Computed values

Task: estimate the vdW-DF-cx result for 1T'-molybdenum(IV) telluride.
Answer: conventional cell volume (12 atoms) 298.4 Å³

Q: What does GGA-PBE give for Ni1 Rb2 Te2 (Immm, No. 71)?
A: The conventional cell volume is 349.0 Å³ and the number of atoms in the cell is 10.

Q: What does r²SCAN give for Cd2 Mg1 O6 W1 (R3, No. 146)?
A: The volume of the conventional unit cell (hexagonal axes) is 347.9 Å³ and the number of atoms in the cell is 30.

Task: estimate the HSE03 result for Co1 Pd2 (Cmcm, No. 63).
Answer: unit cell volume (Z = 4) 174.0 Å³

Q: What does HSE give for C1 Ga1 Hf1 Nb1 (P-6m2, No. 187)?
A: The volume of the unit cell is 121.3 Å³ and the number of formula units Z is 2.

Task: estimate the r²SCAN result for CsCuS6 (P-1).
Answer: volume of the conventional unit cell (32 atoms) 841.9 Å³

Q: What does r²SCAN give for Mg5 Rh6 Ti1 (Cmmm, No. 65)?
A: The conventional cell volume is 351.8 Å³ and the number of formula units Z is 2.

Task: estimate the r²SCAN result for Ba2 Ga1 Nd1 O5 (P2_1, No. 4).
Answer: volume of the conventional unit cell (Z = 2) 310.9 Å³

Task: estimate the r²SCAN result for Ge2 W1 Zr1 (P-6m2, No. 187).
Answer: conventional cell volume 69.89 Å³ and number of formula units Z 1

Q: What does MACE-MPA-0 (machine-learned potential) give for Eu3La3Ga2O10 (Fmm2)?
A: The unit cell volume is 1027 Å³ and the number of formula units Z is 4.

Q: What does r²SCAN give for MgB4 (Pnma)?
A: The volume of the conventional unit cell is 177.6 Å³, the number of formula units Z is 4 and the volume per atom is 8.880 Å³.

Q: What does optB86b-vdW give for Bi2Te2Se (C2/m)?
A: The cell volume V (10 atoms) is 326.9 Å³.

Q: What does r²SCAN give for Au1 N1 Sr4 (I4_1/a, No. 88)?
A: The cell volume is 800.9 Å³ and the number of atoms in the cell is 24.

Q: What does r²SCAN give for cubic PbZrO3 (Pm-3m)?
A: The cell volume (5 atoms) is 72.06 Å³.

Q: What does PET-MAD-S 1.6 (machine-learned potential) give for hexagonal close-packed metallic silver?
A: The cell volume V is 34.94 Å³ and the number of atoms in the cell is 2.

Task: estimate the r2SCAN+rVV10 result for Ag2 Ge1 Te3 (Imm2, No. 44).
Answer: volume of the conventional unit cell 369.4 Å³ and number of formula units Z 2